First-principles data

silicon pyrophosphate (Pa-3) by a learned potential, harmonic, on a structure that the potential relaxed and DFT didn't → lowest optical phonon at Γ (negative if imaginary) by a learned potential 96 cm⁻¹, highest phonon at Γ without the LO shift by a learned potential 1391 cm⁻¹, lowest phonon among the waves that double the cell (negative if imaginary) by a learned potential -87 cm⁻¹, most imaginary phonon (negative, or 0 if there is none) by a learned potential -87 cm⁻¹, top of the phonon spectrum by a learned potential 1394 cm⁻¹ [lab value: highest zone-centre phonon = 1234 cm⁻¹ (cubic, polycrystal, Ag mode, Raman spectroscopy)]